[DFT (PBE)] YSc6InN8 (#12): unit cell volume (Z = 2) = 387.6 Å³, volume per atom = 12.11 Å³
[DFT (r2SCAN)] hexagonal diamond silicon (#194): volume of the unit cell (4 atoms) = 80.45 Å³
[DFT (r2SCAN)] La2Rh2Ga (Immm): unit cell volume = 220.6 Å³, number of formula units Z = 2
[DFT (r2SCAN)] SrLaAl (#115): unit cell volume = 1872 Å³, number of atoms in the cell = 48
[SevenNet-0+D3(BJ) (machine-learned potential)] Ca2CuF8 (#12): cell volume V = 289.6 Å³, number of formula units Z = 2, volume per atom = 13.16 Å³
[DFT (r2SCAN)] W2Mo3Si3 (#87): unit cell volume (Z = 4) = 455.0 Å³
[DFT (PBEsol)] CuGa4 (P3121): unit-cell volume = 246.4 Å³, number of formula units Z = 3
[DFT (PBEsol)] La2CoIn8 (#123): unit cell volume = 263.2 Å³, number of atoms in the cell = 11
[DFT (r2SCAN)] MgMn4AlB4 (Pmmm): cell volume V (Z = 1) = 102.9 Å³
[PET-OMat-S (machine-learned potential)] Ti4NiZn (#123): cell volume = 92.89 Å³, number of formula units Z = 1, volume per atom = 15.48 Å³
[hybrid DFT (HSE06)] Ba4Zn2Bi3Sb (#8): volume of the unit cell = 761.3 Å³, number of formula units Z = 2
[r²SCAN+D3(BJ)] LaBiH2I4 (#12): unit cell volume (32 atoms) = 933.6 Å³, volume per atom = 29.18 Å³
[r²SCAN+rVV10] Ag2WS4 (I-42m): unit-cell volume = 335.3 Å³, number of formula units Z = 2
[SevenNet-0 (machine-learned potential)] ordered TaNbMo0.5W0.5P3 (#38): unit cell volume = 370.8 Å³, number of atoms in the cell = 24
[DFT (PBE)] ordered Sn0.5Ge0.5 (#166): conventional cell volume (hexagonal axes) = 362.7 Å³, number of atoms in the cell = 12
[hybrid DFT (HSE06)] KLaTa2O7 (#38): conventional cell volume (22 atoms) = 336.6 Å³
[DFT (PBEsol)] ordered Zn0.5Hg0.5Se0.5Te0.5 (#160): unit-cell volume (hexagonal axes) = 340.2 Å³, number of atoms in the cell = 12
[DFT (r2SCAN)] Sr2ThSe4 (#14): volume of the conventional unit cell = 1707 Å³, number of atoms in the cell = 56
[DFT (r2SCAN)] Heusler VMn2Al (#225) (remark: doubtful): unit cell volume (16 atoms) = 221.8 Å³, volume per atom = 13.87 Å³
[PET-OMAD-S (machine-learned potential)] LiInSi (F-43m): unit cell volume (Z = 4) = 239.0 Å³
[MACE-MPA-0+D3(BJ) (machine-learned potential)] TaNb2P3 (#8): unit cell volume (Z = 4) = 361.3 Å³, volume per atom = 15.06 Å³
[PET-OMat-S (machine-learned potential)] TaRuN (P4/nmm): conventional cell volume = 73.08 Å³, number of formula units Z = 2, volume per atom = 12.18 Å³
[DFT (PBEsol)] ordered In0.5Ga0.5N (#160): cell volume V (hexagonal axes, 12 atoms) = 160.9 Å³
[r²SCAN+rVV10] NaPu3Br8 (#166): cell volume V (hexagonal axes) = 1205 Å³, number of formula units Z = 3
[PBEsol+D3(BJ)] rock-salt SrO (Fm-3m): cell volume = 131.9 Å³, number of atoms in the cell = 8, volume per atom = 16.49 Å³
[rev-vdW-DF2] TiNbSe (#129): unit cell volume = 109.7 Å³, number of atoms in the cell = 6
[MACE-MPA-0 (machine-learned potential)] MgNi3O4 (R-3m): conventional cell volume (hexagonal axes) = 231.2 Å³, number of atoms in the cell = 24, volume per atom = 9.632 Å³
[SevenNet-l3i5 (machine-learned potential)] Sc3TiBi2P2 (#156): unit cell volume = 174.6 Å³, number of atoms in the cell = 8
[DFT (PBE)] WNBr (#65): unit cell volume (Z = 4) = 200.4 Å³
[r²SCAN+rVV10] ScNiZn3Bi4 (#160): unit cell volume (hexagonal axes, Z = 3) = 635.9 Å³, volume per atom = 23.55 Å³
[hybrid DFT (HSE06)] Ca3Mg3Ag5Au (#8): cell volume = 562.0 Å³, number of atoms in the cell = 24, volume per atom = 23.42 Å³
[DFT (r2SCAN)] Sc3Ir2Sn (#123): unit cell volume = 112.5 Å³, number of formula units Z = 1